At the r2SCAN+U level, monoclinic yttrium nickel platinum oxide (Y2NiPtO6) [No. 14] shows an elastic constant (C46) of -4.2 GPa.

At the PET-OMat-S (machine-learned potential) level, tetragonal Ti3PtZn2 intermetallic [No. 99] shows a bulk modulus of 122 GPa.

According to HSE06 hybrid DFT, hexagonal yttrium nickel antimonide (Y2NiSb2) [No. 194] has a computed band gap of 0.00 eV.

According to a fit to the RPA's screening (on r2SCAN's bands), orthorhombic beryllium tantalum nitride (Be2TaN3) [No. 36] has an inverse range of the screening of 1.45 Å⁻¹.

According to r2SCAN meta-GGA, KRa4F10 [I4/m] has a states at the Fermi level of 1.12 per eV per atom.

According to HSE06 hybrid DFT, a barium substitutional on hafnium complexed with a zirconium substitutional on hafnium in m-HfO2 has a binding energy (positive if they attract) (Fermi level at mid-gap) of 0.04 eV and a binding energy (positive if they attract) (Fermi level at the conduction band's bottom) of -0.06 eV.

According to r2SCAN+U, Sr3Fe2WO9 [C2/m] has an energy above hull of 0.0 meV/atom and a density of 6.33 g/cm³.

At the r2SCAN+rVV10 level, orthorhombic calcium yttrium gold telluride (CaYAuTe3) [No. 62] shows a volume of 29.1 Å³/atom.